Calculated properties

Q: What does DFT-r2SCAN give for FeTb2C4 [Ibam, No. 72]?
A: The density of states at the Fermi level is 0.039 per eV per atom.

Task: estimate the a test of r2SCAN+U's magnetic order (no splitting calculated) result for La4Ti2O9 [P2/c] (remark: not an altermagnet).
Answer: average altermagnetic spin splitting (HSE06) 0.000 eV

Task: estimate the r2SCAN+rVV10 result for the (101) surface of In5As3Se3 [Cm].
Answer: surface energy σ 0.64 J/m²

Task: estimate the r2SCAN+rVV10 with HSE06 band edges result for I-42d ZnSnSb2(101) on P42/mnm SnO2(100).
Answer: valence-band edge of ZnSnSb2 above that of SnO2 3.45 eV and conduction-band edge of ZnSnSb2 above that of SnO2 0.963 eV

Task: estimate the r2SCAN+rVV10 result for TaCu2O4 [Pnma, No. 62].
Answer: mass density 8.07 g cm⁻³, formation energy ΔEcp relative to the most competing phases 45 meV per atom and energy of cohesion 5.86 eV atom⁻¹

Q: What does r2SCAN+rVV10 give for Cmc21 Ge2ON2(100) on Cmcm Ta3N5(001), fit 3?
A: The work of separation per unit area is 2.25 J/m², the shortest interatomic distance across the interface is 1.89 angstrom and the interfacial dipole is 4.77 eV.

Task: estimate the a dielectric-dependent hybrid+SOC result for CaSnO3/KTaO3 on Sr0.5Pb0.5TiO3(001).
Answer: valence-band edge of CaSnO3 above that of KTaO3 -0.550 eV, computed band gap of CaSnO3 5.129 eV and computed band gap of KTaO3 3.836 eV

Q: What does GFN1-xTB (tight binding) give for PbGe2Si5 [R3m, No. 160]?
A: The lowest optical-branch frequency at the BZ center (negative for an imaginary mode) is 30.74 cm^-1.